{"formula": "Ga2 Li1 Pd1", "sg": "Fm-3m", "xc": "DFT (r2SCAN)", "nearest neighbours (Li–Ga) [Å]": 2.64, "nearest neighbours (Pd–Ga) [Å]": 2.64}
{"formula": "Hf3SnCN", "sg": "P-3m1", "xc": "DFT (r2SCAN)", "nearest neighbours (Hf–C) [Å]": 2.23, "nearest neighbours (Hf–N) [Å]": 2.26, "nearest neighbours (Hf–Sn) [Å]": 3.03}
{"formula": "Ca3 Ga1 N3", "sg": "R3m", "xc": "DFT (r2SCAN)", "nearest neighbours (Ga–N) [Å]": 1.89, "nearest neighbours (Ca–N) [Å]": 2.31}
{"formula": "Ni3 Pd4 Ta2", "sg": "C2/m", "xc": "DFT (r2SCAN)", "nearest neighbours (Ta–Ni) [Å]": 2.59, "nearest neighbours (Ni–Pd) [Å]": 2.61, "nearest neighbours (Pd–Pd) [Å]": 2.67}
{"formula": "YAsS4", "sg": "P-1", "xc": "r2SCAN+rVV10", "nearest neighbours (As–S) [Å]": 2.13, "nearest neighbours (Y–S) [Å]": 2.73}
{"formula": "Ca3 Cl12 Cs1 Cu4", "sg": "R32", "xc": "r2SCAN+U+rVV10", "nearest neighbours (Cu–Cl) [Å]": 2.19, "nearest neighbours (Ca–Cl) [Å]": 2.67, "nearest neighbours (Cs–Cl) [Å]": 3.36}
{"formula": "Cl8 Rb2 Tl1 U1", "sg": "P2/m", "xc": "r2SCAN+U", "nearest neighbours (U–Cl) [Å]": 2.53, "nearest neighbours (Tl–Cl) [Å]": 2.97, "nearest neighbours (Rb–Cl) [Å]": 3.09}
{"formula": "CaTaIr", "sg": "P4/nmm", "xc": "DFT (r2SCAN)", "nearest neighbours (Ta–Ir) [Å]": 2.56, "nearest neighbours (Ca–Ir) [Å]": 3.23}
{"formula": "Al2 La2 Y1", "sg": "P4/mbm", "xc": "DFT (r2SCAN)", "nearest neighbours (Al–Al) [Å]": 2.67, "nearest neighbours (Y–Al) [Å]": 3.21, "nearest neighbours (La–Al) [Å]": 3.35}
{"formula": "Ni1 Sb2 U1", "sg": "P4/nmm", "xc": "DFT (r2SCAN)", "nearest neighbours (Ni–Sb) [Å]": 2.57, "nearest neighbours (U–Ni) [Å]": 3.09, "nearest neighbours (Sb–Sb) [Å]": 3.10}
{"formula": "CaBi2TaO8", "sg": "Cmmm", "xc": "DFT (r2SCAN)", "nearest neighbours (Ta–O) [Å]": 1.96, "nearest neighbours (Bi–O) [Å]": 2.14, "nearest neighbours (Ca–O) [Å]": 2.25}
{"formula": "K2HgPt(CN)6·2H2O", "sg": "P2_1/c", "xc": "r2SCAN+rVV10", "nearest neighbours (O–H) [Å]": 0.97, "nearest neighbours (C–N) [Å]": 1.16, "nearest neighbours (Pt–C) [Å]": 1.97, "nearest neighbours (Hg–C) [Å]": 2.03, "nearest neighbours (K–O) [Å]": 2.70}
{"formula": "Ga4 Mn5 V1", "sg": "P4/mmm", "xc": "DFT (r2SCAN)", "nearest neighbours (V–Mn) [Å]": 2.57, "nearest neighbours (Mn–Ga) [Å]": 2.63}
{"formula": "Cs1 Ir2 Sb2", "sg": "I4/mmm", "xc": "r2SCAN+rVV10", "nearest neighbours (Ir–Sb) [Å]": 2.59, "nearest neighbours (Cs–Sb) [Å]": 3.79}
{"formula": "Ge1 Ni8 Si7", "sg": "P-1", "xc": "DFT (r2SCAN)", "nearest neighbours (Ni–Si) [Å]": 2.25, "nearest neighbours (Ni–Ge) [Å]": 2.32}
{"formula": "Np1 O6 Sr2 Zr1", "sg": "C2/m", "xc": "DFT (r2SCAN)", "nearest neighbours (Zr–O) [Å]": 2.10, "nearest neighbours (Np–O) [Å]": 2.23, "nearest neighbours (Sr–O) [Å]": 2.50}
{"formula": "Ba3 Bi2 Fe1 O9", "sg": "P-3m1", "xc": "r2SCAN+U", "nearest neighbours (Fe–O) [Å]": 2.02, "nearest neighbours (Bi–O) [Å]": 2.13, "nearest neighbours (Ba–O) [Å]": 2.94}
{"formula": "As4 Sc3 Y1", "sg": "Cmmm", "xc": "DFT (r2SCAN)", "nearest neighbours (Sc–As) [Å]": 2.73, "nearest neighbours (Y–As) [Å]": 2.84}
{"formula": "F9 Ni1 Pd2", "sg": "P321", "xc": "r2SCAN+U", "nearest neighbours (Pd–F) [Å]": 1.94, "nearest neighbours (Ni–F) [Å]": 2.00}
{"formula": "Ag2 Al1 Ba8", "sg": "Cm", "xc": "DFT (r2SCAN)", "nearest neighbours (Ba–Ag) [Å]": 3.36, "nearest neighbours (Ba–Al) [Å]": 3.45}
{"formula": "Ta7W", "sg": "R-3m", "xc": "DFT (r2SCAN)", "nearest neighbours (Ta–W) [Å]": 2.80}
{"formula": "C1 Se1 Y2", "sg": "R-3m", "xc": "DFT (r2SCAN)", "nearest neighbours (Y–C) [Å]": 2.55, "nearest neighbours (Y–Se) [Å]": 2.92}
{"formula": "Ag2 Al3 Ga2", "sg": "P-1", "xc": "DFT (r2SCAN)", "nearest neighbours (Ag–Al) [Å]": 2.81, "nearest neighbours (Ga–Al) [Å]": 2.83}
{"formula": "Au1 Ir2 Mg3 Y3", "sg": "P-62m", "xc": "DFT (r2SCAN)", "nearest neighbours (Mg–Au) [Å]": 2.74, "nearest neighbours (Mg–Ir) [Å]": 2.80, "nearest neighbours (Y–Ir) [Å]": 2.99}